{"formula": "ScPtZn4", "sg": "P6/mmm", "xc": "DFT (r2SCAN)", "N(EF) [per eV per atom]": 0.40}
{"formula": "intermetallic Mg3RhCu", "sg": "Cmcm, No. 63", "xc": "DFT (r2SCAN)", "N(EF) [per eV per atom]": 0.37}
{"formula": "V6O13", "sg": "Fmmm", "xc": "r²SCAN+U", "N(EF) [per eV per atom]": 0.15}
{"formula": "intermetallic Ca3Zn2Ga3", "sg": "Cmcm, No. 63", "xc": "DFT (r2SCAN)", "N(EF) [per eV per atom]": 0.54}